DFT results

compound  symmetry  functional  mass-specific isochoric heat capacity at 298 K [J/g·K]
Sr6ScGaB6O18  #148  r2SCAN meta-GGA  0.541
α-PbO2-type MnF2  -  r2SCAN+U  0.706
SrGeTeO6  P312  r2SCAN meta-GGA  0.423
SiTe2  I-42d  r2SCAN+rVV10  0.243
ilmenite-type MgNaCl3  -  r2SCAN meta-GGA  0.759
orthorhombic GaLiS2  -  r2SCAN meta-GGA  0.613
ScLiCs2Cl6  #166  r2SCAN+rVV10  0.445
Dy2SrO4  #62  r2SCAN meta-GGA  0.308